Calculated properties

formula & space group & case & functional & formation energy with Fermi level in mid gap [eV] \\
\hline
monoclinic Al₂Ca₃P₄ & C2/c & phosphorus monovacancy, at (0.16, 0.09, 0.94), Wyckoff 8f, defect E_form minimized over allowed chemical potentials & r2SCAN with HSE06 band edges & 1.38 \\
hexagonal CuLa₃GeS₇ & P6₃ & copper-on-lanthanum antisite, Δμ at the growth limit of lowest defect ΔH_f & r2SCAN with HSE06 band edges & 1.40 \\
sodalite-type Mg₄P₆N₁₂S & - & sulfur-on-nitrogen antisite, Δμ at the growth limit of lowest defect ΔH_f & r2SCAN with HSE06 band edges & 2.54 \\
orthorhombic Y₄GeO₈ & Pnma & interstitial hydrogen, Δμ at the growth limit of lowest defect ΔH_f & r2SCAN with HSE06 band edges & 1.05 \\